Pt4SnSr2Zn3 (P-4m2)
functional: DFT (r2SCAN)
formation energy relative to the convex hull: 38 meV per atom
cohesion energy: 4.16 eV atom⁻¹
DOS(EF): 0.33 per eV per atom
bare electronic specific heat coefficient γ: 7.8 mJ/(mol K²)
D_calc: 10.41 g/cm³
SOC-corrected formation energy: -0.733 eV atom⁻¹

K2CdUTe4 (P2/m)
functional: r²SCAN+rVV10
formation energy relative to the convex hull: 46 meV per atom
cohesion energy: 3.40 eV atom⁻¹
DOS(EF): 0.29 per eV per atom
bare electronic specific heat coefficient γ: 5.36 mJ/(mol K²)
D_calc: 5.59 g/cm³
SOC-corrected formation energy: -1.002 eV atom⁻¹

RuCo2Ni2 (C2/m), (100) surface, 7.2 Å film
functional: PBEsol+DMFT
Sommerfeld coefficient: 50.40 mJ/(mol K²)

F3Ga (Cmcm)
functional: DFT (r2SCAN)
lattice vibrational entropy at 50 K: 4.8 J/(mol K)
lattice vibrational entropy at 100 K: 20.4 J/(mol K)
lattice vibrational entropy at 200 K: 56.0 J/(mol K)
lattice vibrational entropy at 298 K: 85.2 J/(mol K)
lattice vibrational entropy at 600 K: 147.2 J/(mol K)
lattice vibrational entropy at 1000 K: 196.4 J/(mol K)
measured: F3Ga (R-3c): standard entropy 96 J/(mol K) (298 K)

RbAuH4 (C2/c)
functional: DFT (r2SCAN)
lattice vibrational entropy at 50 K: 37.8 J/(mol K)
lattice vibrational entropy at 100 K: 70.8 J/(mol K)
lattice vibrational entropy at 200 K: 114.0 J/(mol K)
lattice vibrational entropy at 298 K: 144.0 J/(mol K)
lattice vibrational entropy at 600 K: 211.2 J/(mol K)
lattice vibrational entropy at 1000 K: 272.4 J/(mol K)

AlNTi2 (R3m)
functional: DFT (r2SCAN)
formation energy relative to the convex hull: 25 meV per atom
cohesion energy: 5.70 eV atom⁻¹
DOS(EF): 0.43 per eV per atom
bare electronic specific heat coefficient γ: 4.04 mJ/(mol K²)
D_calc: 4.34 g/cm³
measured: AlNTi2 (MAX phase, P63/mmc): Sommerfeld coefficient 5.92 mJ/(mol K²) (low-temperature heat capacity); AlNTi2 (hexagonal H phase, P63/mmc): density 4.31 g/cm³ (298 K, calculated from lattice parameters)

Al2CaZn2 (I4/mmm)
functional: DFT (r2SCAN)
isochoric heat capacity CV at T = 50 K: 28.5 J/(mol K)
isochoric heat capacity CV at T = 100 K: 73.0 J/(mol K)
isochoric heat capacity CV at T = 200 K: 107.0 J/(mol K)
isochoric heat capacity CV at T = 298 K: 116.0 J/(mol K)
isochoric heat capacity CV at T = 600 K: 122.5 J/(mol K)
isochoric heat capacity CV at T = 1000 K: 124.0 J/(mol K)

A15 GaMo3 (Pm-3n)
functional: DFT (r2SCAN)
average linear thermal expansion coefficient at 300 K: 6.268 ×10⁻⁶ K⁻¹
Grüneisen parameter at 300 K: 1.792
isobaric heat capacity Cp at T = 300 K: 94.28 J/(mol K)
S(298.15 K): 112.92 J/(mol K)

La3N11Si6 (P4bm), temperature: 300
functional: self-consistent phonons (a learned potential corrected by r²SCAN, on DFT's structure as the potential relaxed it when warm)
SCPH lattice vibrational free energy at 300 K (r2SCAN-corrected machine-learned force field): 74.9 meV per atom
SCPH vibrational entropy S_vib at 300 K (r2SCAN-corrected potential): 282 J/(mol K)
onset temperature of phonon stability (SCPH, ML potential corrected to r²SCAN): 0.0 K
anharmonicity measure σ^A at 300 K without zero-point motion (SCPH, r2SCAN-corrected potential): 0.14

VCu2 (Immm)
functional: PBEsol+DMFT
Sommerfeld coefficient: 8.925 mJ/(mol K²)

ordered In0.25Al0.75N (Pm)
functional: PET-OMAD-S (machine-learned potential)
lowest optical phonon frequency at Γ (imaginary shown as negative): 129.4 cm^-1
average linear thermal expansion coefficient at 300 K: 3.796 ×10⁻⁶ K⁻¹
Grüneisen parameter at 300 K: 0.851
isobaric heat capacity Cp at T = 300 K: 33.34 J/(mol K)
S(298.15 K): 26.82 J/(mol K)

LaFeAsO (P4/nmm)
functional: DFT (r2SCAN)
isochoric heat capacity CV at T = 50 K: 23.6 J/(mol K)
isochoric heat capacity CV at T = 100 K: 53.6 J/(mol K)
isochoric heat capacity CV at T = 200 K: 80.8 J/(mol K)
isochoric heat capacity CV at T = 298 K: 90.0 J/(mol K)
isochoric heat capacity CV at T = 600 K: 97.2 J/(mol K)
isochoric heat capacity CV at T = 1000 K: 98.8 J/(mol K)

CuAu-ordered InGaP2 (P-4m2)
functional: DFT (r2SCAN)
isochoric heat capacity CV at T = 50 K: 24.0 J/(mol K)
isochoric heat capacity CV at T = 100 K: 48.8 J/(mol K)
isochoric heat capacity CV at T = 200 K: 78.0 J/(mol K)
isochoric heat capacity CV at T = 298 K: 88.8 J/(mol K)
isochoric heat capacity CV at T = 600 K: 96.8 J/(mol K)
isochoric heat capacity CV at T = 1000 K: 98.8 J/(mol K)

ordered MgSiAs1.5P0.5 (C2)
functional: DFT (r2SCAN)
average linear thermal expansion coefficient at 300 K: 4.088 ×10⁻⁶ K⁻¹
Grüneisen parameter at 300 K: 0.530
isobaric heat capacity Cp at T = 300 K: 87.28 J/(mol K)
S(298.15 K): 106.52 J/(mol K)

IrPdRe6 (P-6m2)
functional: DFT (r2SCAN)
formation energy relative to the convex hull: 0.0 meV per atom
cohesion energy: 7.22 eV atom⁻¹
DOS(EF): 0.51 per eV per atom
bare electronic specific heat coefficient γ: 9.52 mJ/(mol K²)
D_calc: 20.22 g/cm³
SOC-corrected formation energy: -0.141 eV atom⁻¹

Ir4Ti (I4/m)
functional: PBEsol+DMFT
Sommerfeld coefficient: 7.790 mJ/(mol K²)